Calculated properties

crystal, symmetry, theory, result
MnPt2Cu, "I4/mmm, no. 139", DFT-r2SCAN, Cu quadrupolar coupling constant CQ (absolute value) 10.7 MHz; highest Cu NQR frequency 5.38 MHz
CoMoSeO6, "P2_12_12, no. 18", r²SCAN+U+rVV10, Mo quadrupolar coupling constant CQ (absolute value) 4.21 MHz; highest Mo NQR frequency 1.23 MHz; Se-site Vzz -36.4 ×10²¹ V/m²; electric field gradient asymmetry η at the selenium nucleus 0.55
NiAu2GaO4, "P-3m1, no. 164", r²SCAN+U, Ga quadrupolar coupling constant CQ (absolute value) 15.1 MHz; highest Ga NQR frequency 7.57 MHz
C5H6ClNO5, "P-1, no. 2", r²SCAN+rVV10, Cl quadrupolar coupling constant CQ (absolute value) 1.51 MHz; highest Cl NQR frequency 0.783 MHz
Sr2Co(OH)6, "P2_1/c, no. 14", r²SCAN+U, Co quadrupolar coupling constant CQ (absolute value) 110 MHz; highest Co NQR frequency 23.5 MHz
Ca2InGaS5, "Cmc2_1, no. 36", DFT-r2SCAN, Ga quadrupolar coupling constant CQ (absolute value) 16.6 MHz; highest Ga NQR frequency 8.86 MHz
BaBi2S4, "Cmcm, no. 63", r²SCAN+rVV10, Bi quadrupolar coupling constant CQ (absolute value) 134 MHz; highest Bi NQR frequency 22.3 MHz
GdSc(BO3)2, "R-3, no. 148", DFT-r2SCAN, Sc quadrupolar coupling constant CQ (absolute value) 8.32 MHz; highest Sc NQR frequency 1.78 MHz; B-site Vzz 2.74 ×10²¹ V/m²; electric field gradient asymmetry η at the boron nucleus 0.00; B quadrupolar coupling constant CQ (absolute value) 2.69 MHz; highest B NQR frequency 1.34 MHz
BaZr4(AsO4)6, "R-3, no. 148", DFT-r2SCAN, As quadrupolar coupling constant CQ (absolute value) 12.9 MHz; highest As NQR frequency 6.76 MHz
Na2Cu(CO3)(SO4), "P2_1/m, no. 11", r²SCAN+U, S quadrupolar coupling constant CQ (absolute value) 3.85 MHz; highest S NQR frequency 2.14 MHz
RbPd2S3, R-3m, DFT-r2SCAN, S quadrupolar coupling constant CQ (absolute value) 7.02 MHz; highest S NQR frequency 3.73 MHz
Sr2Au4Ga3Ge, "P-4m2, no. 115", DFT-r2SCAN, Ge quadrupolar coupling constant CQ (absolute value) 31.3 MHz; highest Ge NQR frequency 5.22 MHz
CsRbMoSe4, "P2_1/m, no. 11", r²SCAN+rVV10, Rb quadrupolar coupling constant CQ (absolute value) 8.06 MHz; highest Rb NQR frequency 4.38 MHz; Mo-site Vzz -0.99 ×10²¹ V/m²; electric field gradient asymmetry η at the molybdenum nucleus 0.92; Mo quadrupolar coupling constant CQ (absolute value) 0.524 MHz; highest Mo NQR frequency 0.141 MHz
Ba2SmReO6, Fm-3m, DFT-r2SCAN, O quadrupolar coupling constant CQ (absolute value) 1.01 MHz; highest O NQR frequency 0.303 MHz
NbNiRhZn, I-4m2, DFT-r2SCAN, Ni quadrupolar coupling constant CQ (absolute value) 15.6 MHz; highest Ni NQR frequency 7.81 MHz; Rh-site Vzz -3.68 ×10²¹ V/m²; electric field gradient asymmetry η at the rhodium nucleus 0.00; Zn-site Vzz 0.87 ×10²¹ V/m²; electric field gradient asymmetry η at the zinc nucleus 0.00
TlAgBiBr6, P-31c, r²SCAN+rVV10, Bi quadrupolar coupling constant CQ (absolute value) 25.9 MHz; highest Bi NQR frequency 4.32 MHz; Br-site Vzz -25.3 ×10²¹ V/m²; electric field gradient asymmetry η at the bromine nucleus 0.65; Br quadrupolar coupling constant CQ (absolute value) 189 MHz; highest Br NQR frequency 101 MHz
Ca2NiCu, "R3m, no. 160", r²SCAN+rVV10, Cu quadrupolar coupling constant CQ (absolute value) 18.9 MHz; highest Cu NQR frequency 9.46 MHz
ScZrZn3, "Cmcm, no. 63", DFT-r2SCAN, Zr quadrupolar coupling constant CQ (absolute value) 46.0 MHz; highest Zr NQR frequency 13.8 MHz
Ba2Pd2In, C2/c, DFT-r2SCAN, Pd quadrupolar coupling constant CQ (absolute value) 176 MHz; highest Pd NQR frequency 51.0 MHz; In-site Vzz -3.56 ×10²¹ V/m²; electric field gradient asymmetry η at the indium nucleus 0.08; In quadrupolar coupling constant CQ (absolute value) 66.4 MHz; highest In NQR frequency 11.1 MHz
BaCu2In, "R-3m, no. 166", DFT-r2SCAN, Cu quadrupolar coupling constant CQ (absolute value) 32.4 MHz; highest Cu NQR frequency 16.2 MHz; In-site Vzz 13.0 ×10²¹ V/m²; electric field gradient asymmetry η at the indium nucleus 0.00; In quadrupolar coupling constant CQ (absolute value) 243 MHz; highest In NQR frequency 40.5 MHz
olivine-type lithium cobalt phosphate, -, r²SCAN+U, Co quadrupolar coupling constant CQ (absolute value) 104 MHz; highest Co NQR frequency 21.8 MHz; P-site Vzz -1.65 ×10²¹ V/m²; electric field gradient asymmetry η at the phosphorus nucleus 0.39
TiPdIn, "Cmcm, no. 63", DFT-r2SCAN, Pd quadrupolar coupling constant CQ (absolute value) 47.3 MHz; highest Pd NQR frequency 14.1 MHz; In-site Vzz -10.7 ×10²¹ V/m²; electric field gradient asymmetry η at the indium nucleus 0.19; In quadrupolar coupling constant CQ (absolute value) 200 MHz; highest In NQR frequency 33.2 MHz
Ti2NbSi6, "C222, no. 21", DFT-r2SCAN, Nb quadrupolar coupling constant CQ (absolute value) 9.35 MHz; highest Nb NQR frequency 1.50 MHz
Sc2ZrAl, "I-4m2, no. 119", DFT-r2SCAN, Al quadrupolar coupling constant CQ (absolute value) 2.29 MHz; highest Al NQR frequency 0.685 MHz
YAgOSe, "P4/nmm, no. 129", DFT-r2SCAN, O quadrupolar coupling constant CQ (absolute value) 0.253 MHz; highest O NQR frequency 0.076 MHz; Se-site Vzz 12.7 ×10²¹ V/m²; electric field gradient asymmetry η at the selenium nucleus 0.00
Pd14ZnBi, "P4/mmm, no. 123", DFT-r2SCAN, Bi quadrupolar coupling constant CQ (absolute value) 67.3 MHz; highest Bi NQR frequency 11.2 MHz
BaPdO2, "Cmcm, no. 63", DFT-r2SCAN, O quadrupolar coupling constant CQ (absolute value) 7.06 MHz; highest O NQR frequency 2.12 MHz
SrNi4Sn6, "I-42m, no. 121", DFT-r2SCAN, Ni quadrupolar coupling constant CQ (absolute value) 6.95 MHz; highest Ni NQR frequency 3.55 MHz
BaMgGeSe4, "P2_1/m, no. 11", r²SCAN+rVV10, Mg quadrupolar coupling constant CQ (absolute value) 9.64 MHz; highest Mg NQR frequency 2.87 MHz; Ge-site Vzz 3.83 ×10²¹ V/m²; electric field gradient asymmetry η at the germanium nucleus 0.21; Ge quadrupolar coupling constant CQ (absolute value) 18.2 MHz; highest Ge NQR frequency 3.02 MHz
BiCrO3 (bismuth chromite), "R-3c, no. 167", r²SCAN+U, Cr quadrupolar coupling constant CQ (absolute value) 2.52 MHz; highest Cr NQR frequency 1.26 MHz; O-site Vzz 2.56 ×10²¹ V/m²; electric field gradient asymmetry η at the oxygen nucleus 0.18; O quadrupolar coupling constant CQ (absolute value) 1.58 MHz; highest O NQR frequency 0.471 MHz
CrNbMoO6, C2/c, r²SCAN+U, Nb quadrupolar coupling constant CQ (absolute value) 31.0 MHz; highest Nb NQR frequency 5.13 MHz; Mo-site Vzz -9.65 ×10²¹ V/m²; electric field gradient asymmetry η at the molybdenum nucleus 0.90; Mo quadrupolar coupling constant CQ (absolute value) 5.13 MHz; highest Mo NQR frequency 1.38 MHz
Sr4Fe2WMoO12, "P-1, no. 2", r²SCAN+U, Mo quadrupolar coupling constant CQ (absolute value) 5.18 MHz; highest Mo NQR frequency 1.51 MHz